First-principles data

[r²SCAN+rVV10] orthorhombic CoHPO₃·H₂O (space group No. 29): sliding barrier ΔE_slide = 36.23 meV/Å², interlayer slip barrier (harder-to-shear interface if there are two) = 36.23 meV/Å²
[r2SCAN] orthorhombic LaPt (space group No. 62): 11 component of the elastic stiffness tensor in Voigt notation = 112 GPa, 12 component of the elastic stiffness tensor in Voigt notation = 79.4 GPa, 13 component of the elastic stiffness tensor in Voigt notation = 66.3 GPa, 22 component of the elastic stiffness tensor in Voigt notation = 117 GPa, 23 component of the elastic stiffness tensor in Voigt notation = 85.3 GPa, 33 component of the elastic stiffness tensor in Voigt notation = 124 GPa
[r²SCAN with HSE06 band edges] CaZrV2O8 (space group I-4m2), Nb on Zr's site: donor ionization energy (+/0) = 0.84 eV, acceptor ionization energy (0/−) = 3.92 eV, trap depth Ec − Et (0/−) = 0.06 eV
[r2SCAN] CaMg6Zn2 (space group P4/mmm): plasma energy = 6.76 eV, root-mean-square Fermi velocity = 9.42 ×10⁵ m/s, product of electrical resistivity ρ and carrier mean free path λ = 10.5 ×10⁻¹⁶ Ω m², lowest Drude plasma frequency = 6.61 eV, ħω_p (max) = 6.83 eV, product of resistivity and electron mean free path along the most favourable axis = 10.2 ×10⁻¹⁶ Ω m²
[r2SCAN] orthorhombic ordered SrGa₀.₂₅Al₀.₇₅ (space group No. 25): CIELAB lightness L* = 73, CIELAB red-green coordinate a* = 0.00, CIELAB b* (+ yellow, − blue) = 2, C* value in CIELAB color space = 2
[r²SCAN+rVV10] CsCl5 (space group C2/m): atomic volume = 30.0 Å3/atom
[r2SCAN] (GaₓSc₁₋ₓ)₂O₃ (x = 0.625) (space group No. 12), random-alloy phase: atomic volume = 11.1 Å3/atom
[r2SCAN] monoclinic Li₄Sr₃Si₂N₆(001) surface (space group No. 12), half a layer of Sr termination above 2 Li, from the bulk band edges: valence band maximum below the vacuum level = 2.07 eV